| Crystal | Space group | Method | Result |
|---|---|---|---|
| Cr2MnS4 | C2/m | MACE-MPA-0 (machine-learned potential) | cell volume (14 atoms) 250.6 Å³ |
| Ca3RhO6 | R-3 | r2SCAN | cell volume (hexagonal axes, 60 atoms) 822.0 Å³ |
| SnSe2 | R-3m | LDA | cell volume (hexagonal axes, 9 atoms) 228.1 Å³ |
| rock-salt AgBr | Fm-3m | HSE06+D3 | cell volume 185.7 Å³; number of atoms in the cell 8 |
| InNaSi2O6 | C2/c | PBEsol | cell volume 468.4 Å³; number of formula units Z 4 |
| Ba2H2O2ClBr | P3m1 | r2SCAN | cell volume 183.4 Å³; number of atoms in the cell 8; volume per atom 22.92 Å³ |
| ZrBeDy3S7 | P63 | r2SCAN+rVV10 | cell volume 493.9 Å³; number of atoms in the cell 24 |
| UCo4B4 | P42/nmc | r2SCAN | cell volume 175.5 Å³; number of formula units Z 2 |
| Zn2Ni7CoLa2 | P-6m2 | PBEsol | cell volume 171.0 Å³; number of atoms in the cell 12 |
| C10H4O2S4 | P-1 | r2SCAN+D3(BJ) | cell volume 508.5 Å³; number of formula units Z 2; volume per atom 12.71 Å³ |
| AuYSrTeSe2 | Cmcm | r2SCAN+rVV10 | cell volume 656.9 Å³; number of formula units Z 4 |
| AlIn3Sc2N6 | Amm2 | PET-MAD-S 1.6 (machine-learned potential) | cell volume (Z = 2) 276.2 Å³ |
| Mn6InGa3Al2 | Cm | SevenNet-l3i5 (machine-learned potential) | cell volume (Z = 2) 335.3 Å³ |
| Al2Ir2Ba | I4/mmm | r2SCAN | cell volume (Z = 2) 208.9 Å³ |
| Hg4CdTe4Se | I-4 | r2SCAN+rVV10 | cell volume 669.8 Å³; number of formula units Z 2; volume per atom 33.49 Å³ |
| CdPb2F6 | P-3m1 | PBE0 | cell volume (9 atoms) 145.1 Å³; volume per atom 16.12 Å³ |